Computed values

- niobium metal (Nb): HISS unit cell volume 35.69 Å³, number of atoms in the cell 2
- MoHfC2 in P-3m1: DFT-LDA unit-cell volume 45.51 Å³, number of atoms in the cell 4, volume per atom 11.38 Å³